Simulation summary

r²SCAN gives LaSbO4 (lanthanum orthoantimonate) in C2/c, No. 15 (at 600 K) a phonon frequency below which 50% of the heat is carried for a grain size of 100 nm of 78 1/cm and a phonon frequency below which 90% of the heat is carried for a grain size of 100 nm of 346 1/cm.

r²SCAN predicts that ScRh4Zn3 in R-3m, No. 166 has a ⟨q_Bader⟩(Sc) of 1.58 e, a ⟨q_Bader⟩(Rh) of -0.68 e and a ⟨q_Bader⟩(Zn) of 0.38 e.

r²SCAN+U+rVV10 predicts that Cu5RuBr12 in C2/m has an energy above the ground-state hull of 12 meV per atom and a mass per unit volume of 5.25 g/cm3.

r²SCAN with HSE06 band edges gives a Mg self-interstitial in ordered Mg0.25Zn0.75O in Pmn21, No. 31 (in the growth that favours it most) (remark: further charges may be stable) a formation energy E_f of the defect with charge +2 for a Fermi level at the top of the valence band of -2.08 eV, a formation energy E_f of the defect with charge +1 for a Fermi level at the top of the valence band of 0.89 eV and a formation energy E_f of the defect with charge 0 for a Fermi level at the top of the valence band of 4.04 eV.

r²SCAN+U gives Sr2CoReO6 in R-3, No. 148 (remark: may be too low, without LO-TO splitting) a highest lattice vibrational frequency of 807 1/cm.

r²SCAN+rVV10 gives Sr(H2PO2)2 (strontium hypophosphite) in C2/c, No. 15 a 1s-projected electron count per H site in the occupied bands of 1.1, a hydrogen 1s band centre (filled states only, valence band top at zero) of -3.74 eV, a 3p-projected electron count per P site in the occupied bands of 1.9, a phosphorus 3p band centre (filled states only, valence band top at zero) of -4.68 eV, a 2p-projected electron count per O site in the occupied bands of 5.1 and an oxygen 2p band centre (filled states only, valence band top at zero) of -2.00 eV.

r²SCAN with HSE06 band edges gives Y3Au2 deposited on InAlP2 (001) (remark: this method failed its lab check) an Ec − EF at the interface of 1.00 eV and an EF − Ev at the interface of 1.23 eV.

r²SCAN with HSE06's shift predicts that amorphous Zn14.9Sn13.7Ga11.7O59.8 (remark: a learned potential made the glass) has a refractive index at 633 nm of 2.027.